Calculated properties

Q: What does r2SCAN meta-GGA give for orthorhombic Ni2CuIn5 (Imm2) (under an applied pressure of 4 GPa)?
A: The maximum first-shell bond length around indium is 3.207 Å and the volume strain εV is -5.518 %.